rhombohedral MnMo3Zr2 [R-3m] by r2SCAN => M_tot per f.u. 0.00 μB
tetragonal Nb4Ta18CsS4 [P4/mmm] by r2SCAN => total spin moment 0.00 μB per formula unit